First-principles data

HfZrO4 (Pc), Al on Zr's site next to F on O's site, an ordered alloy by r2SCAN => donor level (+1/0) above Ev 0.01 eV, acceptor level (0/-1) above Ev 4.55 eV, double acceptor level (-1/-2) above Ev 4.65 eV